DFT results

| compound | symmetry | theory | ΔE_f [eV/atom] |
|---|---|---|---|
| ZnWN2 | P63mc | MACE-MPA-0 (machine-learned potential) | -0.25 |